{"compound": "Np₆PuO₁₂", "space_group": "No. 148", "method": "r2SCAN meta-GGA", "energy of formation [eV/atom]": -3.55}
{"compound": "BeO", "space_group": "No. 136", "system": "interstitial H atom (Hᵢ), under the most favorable growth conditions for the defect", "method": "r2SCAN with HSE06 band edges", "formation energy with Fermi level at valence band top (charge +1) [eV]": -1.38, "formation energy with Fermi level at valence band top (charge 0) [eV]": 4.63, "formation energy with Fermi level at valence band top (charge -1) [eV]": 9.71}
{"compound": "KLi₃H₄Se₄", "space_group": "No. 3", "method": "DD-r2SCANH", "calculated smallest direct gap [eV]": 5.071}
{"compound": "Na3Sr2PaSe6", "space_group": "C2/m", "method": "r2SCAN meta-GGA", "r2SCAN gap without the coupling [eV]": 1.90}
{"compound": "Hf3CoGa3Ge2", "space_group": "P-62m", "method": "r2SCAN meta-GGA", "quadrupole coupling size (Co) [MHz]": 5.04, "highest NQR line (Co) [MHz]": 1.08, "field gradient Vzz (Ga) [×10²¹ V/m²]": -8.24, "field gradient's asymmetry (Ga)": 0.25, "quadrupole coupling size (Ga) [MHz]": 34.1, "highest NQR line (Ga) [MHz]": 17.2}
{"compound": "scheelite-type CaSeO₄", "method": "HSE06 hybrid DFT", "calculated band gap [eV]": 5.78}
{"compound": "Ca3Sb4", "space_group": "Cmcm", "method": "r2SCAN+rVV10", "states at the Fermi level per eV per atom of its element (Ca 3d)": 0.22, "states at the Fermi level per eV per atom of its element (Sb 5s)": 0.034, "states at the Fermi level per eV per atom of its element (Sb 5p)": 0.44}
{"compound": "FeCo₃Ga₄", "space_group": "No. 123", "method": "DFT (PBEsol)", "remark": "without LO-TO splitting", "top optical phonon [cm-1]": 280}
{"compound": "CsNbB2O6", "space_group": "Pmn21", "system": "interstitial H", "method": "HSE06 hybrid DFT", "transition level above valence band (+1/0) [eV]": 3.89, "transition level below conduction band (+1/0) [eV]": 0.93, "transition level above valence band (0/-1) [eV]": 4.21, "transition level below conduction band (0/-1) [eV]": 0.61}
{"compound": "BaCr₅S₈", "space_group": "No. 12", "method": "time-dependent r2SCAN", "main peak of electron energy loss by TDDFT [eV]": 22.8}
{"compound": "Cs3Rb2NaCl6", "space_group": "C2/m", "method": "r2SCAN+rVV10 shifted to the HSE06 gap", "refractive index at long wavelengths": 1.58, "electronic permittivity": 2.50, "refractive index at 589 nm": 1.60, "birefringence at long wavelengths": 0.003, "birefringence at 589 nm": 0.003, "Abbe number": 49}
{"compound": "LiNbO3-type LiTaO₃", "system": "Cl at the O position (ClO), under the most favorable growth conditions for the defect", "method": "r2SCAN with HSE06 band edges", "remark": "further charges may be stable", "formation energy with Fermi level at valence band top (charge +1) [eV]": -2.15, "formation energy with Fermi level at valence band top (charge 0) [eV]": 2.70}
{"compound": "Au₅ZnSb", "space_group": "No. 123", "method": "r2SCAN meta-GGA", "resistivity times mean free path along worst axis [×10⁻¹⁶ Ω m²]": 10.9}
{"compound": "C₈H₂Cl₄O₄", "space_group": "No. 12", "system": "under 6 GPa pressure", "method": "DFT-LDA", "remark": "doubtful", "mean electron mass [m_e]": 1.70}
{"compound": "Ca₂LaFe₂GaO₈", "space_group": "No. 6", "method": "r2SCAN+U", "electron mass (along a) [m_e]": 5.8}
{"compound": "In₄Al₃N₇", "space_group": "No. 160", "method": "r2SCAN+D3(BJ)-ATM+SOC", "energy of formation [eV/atom]": -0.65}